First-principles data

r2SCAN+U predicts that the (110) surface of MnTiGeO5 in P-1 has a valence band maximum below the vacuum level of 6.56 eV.

DFT-HSE06 predicts that a Ba4TiRu3O12(01-12) slab in R-3m (outermost layer BaO, subsurface BaO, from the bulk band edges) has a valence band maximum below the vacuum level of 2.87 eV.